- SmPd2Al3 (P6/mmm), (20-21) surface: r²SCAN surface energy 1.58 J/m2
- Al3Ni2La (Cmcm), (110) facet, top layer Al, then La: r²SCAN surface energy 1.61 J/m2
- Y4Au5In (P4/mmm), (110) surface, 5.0 Å film: HSE (remark: doubtful: it includes the strain energy of another functional's geometry) surface energy 0.90 J/m2
- Al2Cu2Ca (P4/nmm), (100) facet, 6.2 Å slab: AM05 surface energy 1.34 J/m2
- Zn2Mg5O7 (Cmc21), (100) facet, another termination: r²SCAN surface energy 1.39 J/m2
- B2 RuV (Pm-3m), (110) facet, 12.6 Å slab: r2SCAN+SOC surface energy 2.46 J/m2
- TaHfAlN4 (P21/c), (102) facet: r²SCAN surface energy 1.75 J/m2
- WBa4N4Cl2 (P21/m), (101) facet, top layer Cl (out of BaCl), then half a plane of Ba, Ba (out of BaCl) and BaN2Cl: r2SCAN+rVV10 surface energy 0.58 J/m2
- okayamalite (Ca2SiB2O7), (100) facet, top layer O, then Ca: r²SCAN surface energy 0.96 J/m2
- HgGe2O5 (C2/c), (001) surface: r²SCAN surface energy 0.79 J/m2
- CoVSi (Pnma), (001) facet, 13.5 Å slab: r²SCAN surface energy 3.25 J/m2
- NbO2Cl (P4/n), (110) surface: r²SCAN surface energy 0.17 J/m2
- YPt4Ge (Pmma), (001) surface, 6.8 Å film: r2SCAN+SOC (remark: doubtful: it includes the strain energy of another functional's geometry) surface energy 1.04 J/m2
- Cu3SrO4 (P4/mmm), (001) facet, top layer half a plane of Sr, then Cu3O4: r²SCAN surface energy 0.68 J/m2
- Mg4BaSi3 (P4/mmm), (101) facet: r²SCAN surface energy 0.81 J/m2
- Ba5SiI4 (I4/m), (110) facet: r²SCAN surface energy 0.24 J/m2
- La2S3 (Pnma), (201) surface, ending in half a plane of S over S (out of LaS), half a plane of La, La (out of LaS), half a plane of S and S: r2SCAN+rVV10 surface energy 0.79 J/m2
- spinel Fe2MnO4 (Fd-3m), (110) facet: r2SCAN+U+rVV10 surface energy 1.78 J/m2
- Ce3Rh4 (R-3), (21-31) surface: r²SCAN surface energy 1.24 J/m2
- AgW7 (Cmmm), (010) facet, 8.9 Å slab: r2SCAN+rVV10+SOC (remark: doubtful: it includes the strain energy of another functional's geometry) surface energy 3.45 J/m2
- Ga3CoZr4 (Pmm2), (112) facet: r²SCAN surface energy 1.80 J/m2
- P2O3F4 (Cmcm), (102) facet: r2SCAN+rVV10 surface energy 0.09 J/m2
- ZrRhBi (F-43m), (331) surface: r²SCAN (remark: may be polar) surface energy 1.66 J/m2
- ordered CuBTe0.25Se1.75 (P2), (210) facet: r²SCAN surface energy 0.34 J/m2
- ZnCaAs (C2/m), (010) facet, 4.2 Å slab: r²SCAN surface energy 0.71 J/m2
- ordered AgCl0.5Br0.5 (I-42d), (110) facet, 6.4 Å slab: PET-MAD-S 1.6 (machine-learned potential) surface energy 0.09 J/m2
- IrAgO2 (R-3m), (0001) facet: r²SCAN surface energy 0.86 J/m2
- In2PtSr2 (C2/m), (001) facet, top layer In, then Sr: r²SCAN surface energy 0.67 J/m2
- IrCuS2 (R-3m), (11-20) facet, 7.1 Å slab: r²SCAN surface energy 1.03 J/m2
- CaO2 (Immm), (001) surface, 11.4 Å film: r²SCAN surface energy 0.84 J/m2
- HoAu3Ga7 (R-3c), (10-10) surface: r2SCAN+rVV10 surface energy 1.21 J/m2
- Co2HfSi2 (I4/mmm), (103) facet, top layer Co, then Si: r²SCAN surface energy 2.15 J/m2